We ran r²SCAN+rVV10 on CeHf7O16 (P1) and found that its shear modulus is 108 GPa and its Young's modulus is 278 GPa.
We ran r²SCAN+U on Sr2AlV11O22 (No. 38) and found that its mean Bader basin volume (Sr) is 16.3 Å³, its mean Bader basin volume (Al) is 3.6 Å³, its mean Bader basin volume (V) is 7.5 Å³ and its mean Bader basin volume (O) is 11.9 Å³.
When PbI2 on PtTeS is calculated with r²SCAN+rVV10 with HSE06 band edges (remark: this method failed a lab check: barrier for holes), the hole barrier from the lower sheet into the upper is 0.358 eV.
We ran r²SCAN+U on InCrVF6 (No. 149) and found that its quadrupole coupling size (Cr) is 2.87 MHz, its highest NQR line (Cr) is 1.44 MHz, its field gradient Vzz (V) is 1.31 ×10²¹ V/m², its field gradient's asymmetry (V) is 0.00, its quadrupole coupling size (V) is 1.65 MHz and its highest NQR line (V) is 0.354 MHz.